orthorhombic Cd₂NiSr in Cmcm by r²SCAN => magnetic moment per atom 0.0 μB per atom
Sr2Pr5Pt7 in Pnma by r2SCAN+rVV10 (remark: 4f moments left out) => magnetic moment per atom 0.0 μB per atom
tetragonal Ti₅ON₄ in I4/m by PBEsol => magnetic moment per atom 0.0 μB per atom
orthorhombic AlScSi in Cmcm by PBE => magnetic moment per atom 0.0 μB per atom
tetragonal Be₂GeO₄ in I4̄2d by r²SCAN => magnetic moment per atom 0.0 μB per atom
orthorhombic InKBr₄ in Pnna by r2SCAN+rVV10 => magnetic moment per atom 0.0 μB per atom
CuFeTeS in I212121 by r²SCAN => magnetic moment per atom 0.0 μB per atom
trigonal BeLiGe₂P in P3m1 by r²SCAN => magnetic moment per atom 0.0 μB per atom
tetragonal Be₂CaN₂ in I4/mcm by r2SCAN+rVV10 => magnetic moment per atom 0.0 μB per atom
orthorhombic Sn₂Th in Cmcm by PBE => magnetic moment per atom 0.0 μB per atom
LaAcO2Te in Cmcm by r²SCAN => magnetic moment per atom 0.0 μB per atom
monoclinic SrB₂O₃F₂ in P2₁ by PBE => magnetic moment per atom 0.0 μB per atom
ThIn in I41/amd by PBEsol => magnetic moment per atom 0.0 μB per atom
rhombohedral NiCo₂Y in R3̄m by r²SCAN => magnetic moment per atom 0.0 μB per atom
ThMo2 in Fd-3m by r²SCAN => magnetic moment per atom 0.0 μB per atom
monoclinic TaUO₅F in P2₁/m by r2SCAN+rVV10 => magnetic moment per atom 0.0 μB per atom
tetragonal TlRbGeTe₄ in I4̄ by r2SCAN+rVV10 => magnetic moment per atom 0.0 μB per atom
orthorhombic FeTlCl₃F in Amm2 by r2SCAN+U+rVV10 => magnetic moment per atom 0.0 μB per atom
tetragonal TlPd₂Y₂Tm₃ in I4̄2m by r²SCAN (remark: 4f moments left out) => magnetic moment per atom 0.1 μB per atom
cubic Ni₂LiSi in Fm3̄m, on the lattice of LiCu2Si by LDA => magnetic moment per atom 0.0 μB per atom
orthorhombic Al₅Pd₃Ce in Cmcm by r²SCAN (remark: the magnetic order is undecided) => magnetic moment per atom 0.1 μB per atom
LiAgTe in P63mc by PBE => magnetic moment per atom 0.0 μB per atom
trigonal In₂YAsSe₃ in P3m1 by HSE06+D3 => magnetic moment per atom 0.0 μB per atom
rhombohedral Al₃BC in R3m by r²SCAN => magnetic moment per atom 0.0 μB per atom
ZrFe4Si2 in Cmmm by r²SCAN => magnetic moment per atom 1.5 μB per atom
cubic SrRa₂TeO₆ in Fm3̄m by r²SCAN => magnetic moment per atom 0.0 μB per atom
tetragonal Zr₂SrBaO₆ in P4/mmm by r²SCAN => magnetic moment per atom 0.0 μB per atom
tetragonal CoSr₂O₂Cl₂ in I4/mmm by r2SCAN+rVV10 => magnetic moment per atom 0.0 μB per atom
monoclinic MnMoO₅P in C2/c by r2SCAN+U => magnetic moment per atom 0.2 μB per atom
orthorhombic VOBr in Pmmn by r²SCAN => magnetic moment per atom 0.0 μB per atom
Na2PdCl6 in R-3 by r2SCAN+rVV10 => magnetic moment per atom 0.0 μB per atom
trigonal Li₅Ge in P3̄m1 by r²SCAN => magnetic moment per atom 0.0 μB per atom